Simulation summary

| formula | symmetry | system | theory | remark | result | observed |
|---|---|---|---|---|---|---|
| stannite-type CuMn2InSe4 | - | -0.5% [110] uniaxial strain | DFT-HSE06 | - | computed minimum vertical band gap 1.904 eV; hole effective mass (harmonic mean over directions) 0.547 m₀; maximum site-projected spin moment 4.510 μ_B; E(ε) − E(0) 0.099 meV/atom; uniaxial stress (tension positive) -0.261 GPa | - |
| Cd2Zn2S3Te | P3m1, trigonal | - | PBE0 | - | computed minimum vertical band gap 1.058 eV | - |
| cubic Na3Sb | Fm-3m | - | TPSS | - | computed minimum vertical band gap 0.648 eV | Na3Sb (hexagonal, P63/mmc): band gap 1.1 eV (n-type photocathode) |
| SrLaNaSTe2 | Cmcm, orthorhombic | in the unit cell of SrLaAgSTe2 | DFT-PBEsol | - | computed minimum vertical band gap 1.331 eV | - |
| ZrSn2S4Se2 | P3m1, trigonal | external pressure of 1 GPa | rSCAN | - | computed minimum vertical band gap 1.493 eV | - |
| C26H8F4N4S2 | P21/c, monoclinic | external pressure of 0.5 GPa | TASK | - | computed minimum vertical band gap 0.400 eV | - |
| Sb2Se3 | - | sheet | HSE06@PBE | - | computed minimum vertical band gap 1.452 eV | - |
| Pb4SnSe2Te3 | R3m | - | DFT-PBEsol | - | computed minimum vertical band gap 0.289 eV | - |
| mercury diiodide | Cmc21, orthorhombic | external pressure of 2 GPa | HSE06+D3 | - | computed minimum vertical band gap 2.623 eV | HgI2 (P42/nmc) at ambient pressure: band gap 2.13 eV (300 K) |
| ZrTiSe4 | P2/m | +1.5% biaxial strain in the (100) plane | vdW-DF2 | doubtful: the gap is so narrow that the bands may be crossed or inverted | computed minimum vertical band gap 0.180 eV | - |
| cesium rubidium lead bromide CsRbPb2Br6 | Pmn21, orthorhombic | - | DSH | - | computed minimum vertical band gap 4.726 eV | - |
| lead aluminum niobium oxide Pb2AlNbO6 | Fm-3m, cubic | -1.2% [110] uniaxial strain | DD-RSH-CAM | - | computed minimum vertical band gap 4.784 eV | - |
| Te2SeSO8 | Cm, monoclinic | -0.8% [100] uniaxial strain | DFT-HSE06 | - | computed minimum vertical band gap 4.447 eV; E(ε) − E(0) 0.398 meV/atom; uniaxial stress (tension positive) -0.617 GPa | - |
| cesium actinium fluoride CsAcF4 | P4/mmm, tetragonal | +2% [001] uniaxial strain | DFT-PBEsol | - | computed minimum vertical band gap 6.343 eV | - |